Calculated properties

formula; space group; theory; result
YCoC; P42/mmc, No. 131; DFT-r2SCAN; volume of the unit cell (Z = 2) 91.62 Å³
BaBi4O6Cl2; I4/mmm, No. 139; r2SCAN+rVV10; "unit cell volume 485.7 Å³; number of formula units Z 2"
Zr2Te3F2; P2/m, No. 10; r2SCAN+rVV10; unit cell volume (28 atoms) 752.1 Å³
CaHf5Pd; P21/m; DFT-r2SCAN; "volume of the unit cell 319.5 Å³; number of atoms in the cell 14"
Al4N3P; Cm, No. 8; DFT-r2SCAN; "volume of the unit cell 199.5 Å³; number of atoms in the cell 16"
MgMoN2; R-3m, No. 166; DFT-PBEsol; cell volume V (hexagonal axes, Z = 3) 116.6 Å³
MgAl2S4; Pmn21, No. 31; r2SCAN+rVV10; "unit cell volume 303.7 Å³; number of formula units Z 2"
fluorite-type CoSi2; Fm-3m, No. 225; DFT-PBEsol; cell volume V (12 atoms) 149.9 Å³
ZrW2N4; Pbcn; DFT-r2SCAN; "unit cell volume (Z = 4) 318.1 Å³; volume per atom 11.36 Å³"
Sr3La2Sb4; P41212, No. 92; DFT-r2SCAN; "unit cell volume 1267 Å³; number of formula units Z 4; volume per atom 35.19 Å³"
V4CrW; P2/m; MACE-MPA-0 (machine-learned potential); unit cell volume (Z = 1) 81.33 Å³
MgNiO2; C2/m, No. 12; rigid-ion Morse (force field); "unit cell volume 224.6 Å³; number of formula units Z 6"